Computed values

compound, space group, theory, result
cobalt carbide (CoC4), P-3m1, r2SCAN+rVV10, cell volume 168.0 Å³; number of formula units Z 5
B2 ScRh, -, AM05, cell volume 32.30 Å³; number of atoms in the cell 2